Formula & Symmetry & Case & Method & Remark & Result \\
\hline
MgZn2Te2Se & P3m1 & Sb on Te's site & the study of a defect (r²SCAN, against HSE06's band edges, with one trapped carrier's self-interaction removed) & - & defect's formation energy in mid-gap, under the growth that favours it 0.18 eV \\
SrSeO3 & P21/m & Na on Sr's site & r²SCAN with HSE06 band edges & further charges may be stable & emission width at 300 K (electron capture at charge 0) 0.74 eV \\
KSmTe$_2$ & R$\bar{3}$m & free holes & r²SCAN + SOC & - & Seebeck coefficient at 900 K (doping 1e+18 per cm³) 566 μV/K; Seebeck coefficient at 900 K (doping 1e+19 per cm³) 373 μV/K; Seebeck coefficient at 900 K (doping 1e+20 per cm³) 193 μV/K; Seebeck coefficient at 900 K (doping 1e+21 per cm³) 76 μV/K \\
CsAg$_2$TiCl$_8$ & P$\bar{1}$ & - & r²SCAN+rVV10 & - & distance to the next valence band of its spin 0.19 eV \\
C$_{14}$H$_{16}$AlNS$_2$ & P$\bar{1}$ & - & r²SCAN+rVV10 & - & mean electron effective mass 25.00 m_e \\
Yb$_5$Ir$_3$ & P4/ncc & - & r2SCAN & - & nearest neighbours (Yb–Ir) 2.81 Å \\
cubic yttrium(III) oxide & - & Si$_\text{Y}$-N$_\text{O}$ & HSE06 & N_O–Si_Y(+5) has rearranged away from the named sites; N_O–Si_Y(+5) may not be converged & transition level above valence band (+5/+4) 0.60 eV; transition level below conduction band (+5/+4) 5.05 eV \\
Sc$_2$Ni$_2$Zn & C2/c & - & r2SCAN & - & elastic constant (C11) 167 GPa; elastic constant (C12) 88.5 GPa; elastic constant (C13) 83.7 GPa; elastic constant (C22) 152 GPa; elastic constant (C23) 89.0 GPa; elastic constant (C33) 157 GPa \\
Ca$_3$Sc$_4$O$_8$ & R$\bar{3}$m & - & r2SCAN & - & formation energy -3.36 eV/atom \\
Br4Cl2K2W & C2/m, monoclinic & - & r²SCAN+U+rVV10 & - & net magnetic moment 0.00 μB/atom \\
BaPTe$_3$ & P2$_1$/c & point defect v$_\text{Te}^{0}$, site 4e at 0.14 0.2 0.96, Te-rich & r²SCAN+rVV10 & - & unrelaxed formation energy 1.01 eV; change of net moment 0.0 μB \\
Ba2InNbO6 & Fm-3m & - & GW (G0W0 from r²SCAN) & - & computed least direct gap 5.53 eV; quasiparticle weight at valence top 0.75; quasiparticle weight at conduction bottom 0.79; computed band gap with spin-orbit coupling 5.47 eV; computed least direct gap with spin-orbit coupling 5.53 eV \\
BaMgTe2O7 & Ama2 & F on O's site, site 8c at 0.01 0.34 0.81, in the growth that favours it most & r²SCAN with HSE06 band edges & - & formation energy with Fermi level at valence band top (charge +1) -1.75 eV; formation energy with Fermi level at valence band top (charge 0) 1.25 eV; formation energy with Fermi level at valence band top (charge -1) 3.55 eV \\
Ti$_3$Pd$_2$Pt & P4/mmm & - & r2SCAN & - & bulk modulus 179 GPa \\
LiGe$_2$P$_3$ & Cmc2$_1$ & - & G0W0 with spin-orbit coupling & - & computed band gap 1.80 eV \\
ZrNi$_2$Si$_2$ & I4/mmm & -2.25% biaxial strain in the (110) plane, other dimensions held & HSE06 & - & density of states within about 0.2 eV of the Fermi level 0.346 states/eV per atom; energy relative to the unstrained cell 19.76 meV/atom; mean in-plane stress, positive in tension -11.09 GPa \\
SrRu$_3$Sn$_6$ & Cmcm & - & r2SCAN & - & nearest neighbours (Ru–Sn) 2.56 Å; nearest neighbours (Sr–Sn) 3.47 Å \\
CuAuSe$_4$ & P2$_1$/m & point defect Cl$_\text{Se}$, site 2e at 0.65 0.25 0.07, in the growth that favours it most & r²SCAN with HSE06 band edges & further charges may be stable & formation energy with Fermi level at valence band top (charge +1) 0.83 eV; formation energy with Fermi level at valence band top (charge 0) 1.30 eV; formation energy with Fermi level at valence band top (charge -1) 2.29 eV \\
α-As2Te3 & C2/m & Zr on As's site, site 4i at 0.29 0 0.86 & HSE06 & further charges may be stable & transition level above valence band (+1/-1) 0.72 eV; transition level below conduction band (+1/-1) 0.02 eV \\
ZrNi$_4$Ag & F$\bar{4}$3m & - & r2SCAN & - & plasma frequency 3.65 eV; rms Fermi velocity 3.30 ×10⁵ m/s; resistivity times mean free path 12.4 ×10⁻¹⁶ Ω m² \\
Sn$_2$ZrO$_4$ & P4$_2$/mbc & - & PBEsol & - & static dielectric constant 18.5 \\
GeO$_2$-Bi$_2$O$_3$-SiO$_2$ glass (20.5 mol% Bi$_2$O$_3$ and 7.2 mol% SiO$_2$, balance GeO$_2$) & - & - & r²SCAN+rVV10 & a learned potential made the glass & density 5.778 g/cm³; Young's modulus 52.826 GPa; mean coordination of the cations 4.605; mean bond length 1.972 Å; formation energy -1.701 eV/atom \\
Hf5Ga2C3 & R-3m & (10-11) surface & r2SCAN & - & surface energy 2.28 J/m2 \\
C23H28N2O5 & C2 & - & r²SCAN+rVV10 & - & formation energy -0.25 eV/atom \\